Calculated properties

- (100)-oriented Cr3Si-type trimolybdenum silicide surface, top layer Mo₂Si, then Mo and, on the other side, top layer Mo, then Mo₂Si: r²SCAN mean surface energy 2.82 J/m², mean tensile surface stress averaged over directions 2.6 N/m
- (210)-oriented Mg₃ZnO₄ surface (No. 215), top layer a half layer of Mg, then a half layer of O, Mg (out of MgZn) and 2 O and, on the other side, top layer Zn (out of MgZn), then a half layer of O, a half layer of Mg and 2 O: r²SCAN mean surface energy 1.94 J/m², filled surface states above valence top 0.83 eV, empty surface states below conduction bottom 0.17 eV, mean tensile surface stress averaged over directions 0.0 N/m